Calculated properties

* RbCu2I3 (Cmcm): r2SCAN+rVV10 cell volume V (Z = 4) 793.4 Å³
* TiOF (P4/mmm): r2SCAN+U cell volume V (3 atoms) 33.63 Å³, volume per atom 11.21 Å³